Compound; Space group; Method; Result
CaO4Cl2; Ccce; rVV10; "unit cell volume 407.8 Å³; number of formula units Z 4; volume per atom 14.56 Å³"
half-Heusler LiAlGe; -; SevenNet-0 (machine-learned potential); "cell volume 217.8 Å³; number of formula units Z 4"
CrPt6Bi; P4/mmm; LDA; "cell volume 124.2 Å³; number of atoms in the cell 8"
Sc2Au2Tl; P4/mbm; r²SCAN+rVV10; "unit cell volume 202.5 Å³; number of atoms in the cell 10"
Zr2InGa5; I4/mmm; r²SCAN; "unit cell volume 288.6 Å³; number of formula units Z 2"
Ni2AlSi3; C2221; HSE06; "volume of the unit cell 308.2 Å³; number of atoms in the cell 24"
Al6N5As; P31m; HSE06; "volume of the unit cell 142.3 Å³; number of atoms in the cell 12"
ordered Ta0.5Nb0.5ON; P21; r²SCAN; "cell volume V (12 atoms) 128.4 Å³; volume per atom 10.70 Å³"
orthorhombic BaZn2As2; -; r²SCAN+rVV10; cell volume V (20 atoms) 455.8 Å³
LiRh2O4; Pmn21; r²SCAN; "unit-cell volume 143.9 Å³; number of formula units Z 2"
MnCr2Se2S2; F-43m; r²SCAN; conventional cell volume (Z = 8) 1118 Å³
TiSnBO3N; P3; r²SCAN; unit cell volume (28 atoms) 428.4 Å³
SiGe3O8; Pmmm; PBE; "conventional cell volume 110.6 Å³; number of formula units Z 1"
Ta2NbN3; P-6m2; PET-OMat-S (machine-learned potential); "cell volume 131.8 Å³; number of formula units Z 2; volume per atom 10.99 Å³"
In5P2As3; Imm2; PET-OMat-S+D3(BJ) (machine-learned potential); "unit-cell volume 546.5 Å³; number of formula units Z 2"
V8Au; I4/mmm; PET-OMat-S (machine-learned potential); "unit cell volume 250.6 Å³; number of atoms in the cell 18; volume per atom 13.92 Å³"